Ca₄Bi₆O₁₃ in Amm2
functional: r²SCAN+rVV10
net magnetic moment: 0.00 μB per formula unit

CrB-type YCo
functional: DFT (PBEsol)
remark: other calculations of this phase find no net moment
net magnetic moment: 0.55 μB per formula unit

BaNb₂Co₂As₄ in P3̄m1
functional: r2SCAN meta-GGA
net moment per formula unit: 0.00 μB

GdTeSe2O in P4/nmm
functional: DFT (PBEsol)
remark: another spin order may be lower
total magnetic moment: 7.00 μB per formula unit